Calculated properties

[r2SCAN+rVV10] LiBa2AsO (P21/m): electrons per atom (filled shells, Ba 5p) = 5.9, band centre from the valence band top (filled shells, Ba 5p) = -12.92 eV, electrons per atom (filled shells, As 4s) = 1.8, band centre from the valence band top (filled shells, As 4s) = -8.93 eV, electrons per atom (filled shells, As 4p) = 4.9, band centre from the valence band top (filled shells, As 4p) = -0.91 eV
[r²SCAN] LaEuH5 (I41md): electrons per atom (filled shells, Eu 4f) = 6.8, band centre from the Fermi level (filled shells, Eu 4f) = -0.24 eV, electrons per atom (filled shells, H 1s) = 1.1, band centre from the Fermi level (filled shells, H 1s) = -3.96 eV
[r²SCAN] K3SmSi2O7 (P63/mcm): electrons per atom (filled shells, K 3p) = 6.0, band centre from the valence band top (filled shells, K 3p) = -12.13 eV, electrons per atom (filled shells, Sm 5d) = 1.3, band centre from the valence band top (filled shells, Sm 5d) = -2.65 eV, electrons per atom (filled shells, Si 3p) = 0.9, band centre from the valence band top (filled shells, Si 3p) = -3.60 eV
[r2SCAN+rVV10] C3H9F5OSiTe (P21/c): electrons per atom (filled shells, F 2p) = 5.5, band centre from the valence band top (filled shells, F 2p) = -4.35 eV
[r²SCAN] La2Ni4InSb3 (P-4m2): electrons per atom (filled shells, La 5d) = 2.3, band centre from the Fermi level (filled shells, La 5d) = -2.55 eV, electrons per atom (filled shells, La 4f) = 0.2, band centre from the Fermi level (filled shells, La 4f) = -1.72 eV, electrons per atom (filled shells, Ni 3d) = 9.0, band centre from the Fermi level (filled shells, Ni 3d) = -1.78 eV
[r²SCAN] ScPt6Al (P4/mmm): electrons per atom (filled shells, Sc 3d) = 1.9, band centre from the Fermi level (filled shells, Sc 3d) = -3.12 eV, electrons per atom (filled shells, Pt 5d) = 9.0, band centre from the Fermi level (filled shells, Pt 5d) = -3.52 eV, electrons per atom (filled shells, Al 3p) = 2.1, band centre from the Fermi level (filled shells, Al 3p) = -5.06 eV
[r²SCAN] ScPd3In2 (P-3m1): electrons per atom (filled shells, Sc 3d) = 1.7, band centre from the Fermi level (filled shells, Sc 3d) = -2.61 eV, electrons per atom (filled shells, Pd 4d) = 9.3, band centre from the Fermi level (filled shells, Pd 4d) = -3.40 eV, electrons per atom (filled shells, In 5s) = 1.1, band centre from the Fermi level (filled shells, In 5s) = -6.47 eV
[r2SCAN+U] CaLaCrWO6 (Pc): electrons per atom (filled shells, W 5d) = 3.6, band centre from the valence band top (filled shells, W 5d) = -4.40 eV, electrons per atom (filled shells, O 2p) = 5.0, band centre from the valence band top (filled shells, O 2p) = -4.59 eV
[r2SCAN+rVV10] BaAgPuS3 (Cmcm): electrons per atom (filled shells, Ag 4d) = 9.7, band centre from the valence band top (filled shells, Ag 4d) = -4.94 eV, electrons per atom (filled shells, Ba 5p) = 6.0, band centre from the valence band top (filled shells, Ba 5p) = -13.59 eV, electrons per atom (filled shells, Pu 6d) = 2.2, electrons per atom (filled shells, Pu 5f) = 5.3
[r2SCAN+rVV10] MoSe2 (P-6m2): electrons per atom (filled shells, Mo 4d) = 5.2, band centre from the valence band top (filled shells, Mo 4d) = -2.95 eV, electrons per atom (filled shells, Se 4p) = 4.2, band centre from the valence band top (filled shells, Se 4p) = -3.46 eV
[r2SCAN+U] Li2Mn(CO3)(PO4) (P21/m): electrons per atom (filled shells, O 2p) = 5.0, band centre from the valence band top (filled shells, O 2p) = -3.84 eV
[r²SCAN] CdZn(SCN)4 (I-4): electrons per atom (filled shells, Cd 4d) = 10, band centre from the valence band top (filled shells, Cd 4d) = -7.40 eV, electrons per atom (filled shells, Zn 3d) = 9.9, band centre from the valence band top (filled shells, Zn 3d) = -4.87 eV, electrons per atom (filled shells, C 2p) = 2.1, band centre from the valence band top (filled shells, C 2p) = -3.79 eV
[r²SCAN] LiScOS (P21/c): electrons per atom (filled shells, Sc 3d) = 1.4, band centre from the valence band top (filled shells, Sc 3d) = -2.77 eV, electrons per atom (filled shells, O 2p) = 5.0, band centre from the valence band top (filled shells, O 2p) = -2.87 eV, electrons per atom (filled shells, S 3p) = 5.1, band centre from the valence band top (filled shells, S 3p) = -1.55 eV
[r²SCAN] apatite-type Ba5Os3O15Cl: electrons per atom (filled shells, Ba 5p) = 5.9, band centre from the valence band top (filled shells, Ba 5p) = -11.82 eV, electrons per atom (filled shells, Os 5d) = 4.8, band centre from the valence band top (filled shells, Os 5d) = -6.70 eV, electrons per atom (filled shells, Cl 3p) = 5.8, band centre from the valence band top (filled shells, Cl 3p) = -2.85 eV
[r²SCAN] La3Ir3Si7 (Amm2): electrons per atom (filled shells, La 5d) = 2.2, band centre from the Fermi level (filled shells, La 5d) = -2.94 eV, electrons per atom (filled shells, La 4f) = 0.2, band centre from the Fermi level (filled shells, La 4f) = -1.94 eV, electrons per atom (filled shells, Ir 5d) = 8.1, band centre from the Fermi level (filled shells, Ir 5d) = -3.36 eV
[r²SCAN] BaAgGa2Ge (Imm2): electrons per atom (filled shells, Ga 4p) = 2.3, band centre from the Fermi level (filled shells, Ga 4p) = -3.15 eV, electrons per atom (filled shells, Ge 4s) = 1.4, band centre from the Fermi level (filled shells, Ge 4s) = -8.49 eV, electrons per atom (filled shells, Ge 4p) = 3.2, band centre from the Fermi level (filled shells, Ge 4p) = -2.69 eV
[r²SCAN] CaSc3Zr2N6 (C2/m): electrons per atom (filled shells, Sc 3d) = 1.4, band centre from the Fermi level (filled shells, Sc 3d) = -3.68 eV, electrons per atom (filled shells, Zr 4d) = 2.2, band centre from the Fermi level (filled shells, Zr 4d) = -4.27 eV, electrons per atom (filled shells, N 2p) = 4.3, band centre from the Fermi level (filled shells, N 2p) = -3.83 eV
[r²SCAN] Pd5In3 (Pbam): electrons per atom (filled shells, Pd 4d) = 9.4, band centre from the Fermi level (filled shells, Pd 4d) = -3.10 eV, electrons per atom (filled shells, In 5s) = 1.1, band centre from the Fermi level (filled shells, In 5s) = -6.42 eV, electrons per atom (filled shells, In 5p) = 2.0, band centre from the Fermi level (filled shells, In 5p) = -3.87 eV
[r²SCAN] W2AlGe3 (P4mm): electrons per atom (filled shells, W 5d) = 5.3, band centre from the Fermi level (filled shells, W 5d) = -2.48 eV, electrons per atom (filled shells, Al 3p) = 2.1, band centre from the Fermi level (filled shells, Al 3p) = -4.44 eV, electrons per atom (filled shells, Ge 4s) = 1.3, band centre from the Fermi level (filled shells, Ge 4s) = -8.83 eV
[r²SCAN] Pb2MnSbO8 (C2/m): electrons per atom (filled shells, Pb 6s) = 0.9, band centre from the Fermi level (filled shells, Pb 6s) = -8.45 eV, electrons per atom (filled shells, Pb 6p) = 0.9, band centre from the Fermi level (filled shells, Pb 6p) = -4.99 eV, electrons per atom (filled shells, Mn 3d) = 4.9, band centre from the Fermi level (filled shells, Mn 3d) = -3.32 eV
[r²SCAN] Hf3Ru4Ge (Pmmm): electrons per atom (filled shells, Ge 4p) = 2.8, band centre from the Fermi level (filled shells, Ge 4p) = -4.54 eV
[r2SCAN+rVV10] Rb2BaU2S7 (I4/mmm): electrons per atom (filled shells, Rb 4p) = 6.0, band centre from the valence band top (filled shells, Rb 4p) = -10.13 eV, electrons per atom (filled shells, Ba 5p) = 6.0, band centre from the valence band top (filled shells, Ba 5p) = -12.90 eV, electrons per atom (filled shells, U 6d) = 2.8, electrons per atom (filled shells, U 5f) = 2.9
[r2SCAN+rVV10] ordered RbI0.2Cl0.8 (C2/m): electrons per atom (filled shells, Rb 4p) = 6.0, band centre from the valence band top (filled shells, Rb 4p) = -9.28 eV, electrons per atom (filled shells, I 5p) = 5.7, band centre from the valence band top (filled shells, I 5p) = -0.45 eV, electrons per atom (filled shells, Cl 3p) = 5.8, band centre from the valence band top (filled shells, Cl 3p) = -1.37 eV
[r²SCAN] ScCoPdZn (F-43m): electrons per atom (filled shells, Zn 3d) = 10, band centre from the Fermi level (filled shells, Zn 3d) = -7.01 eV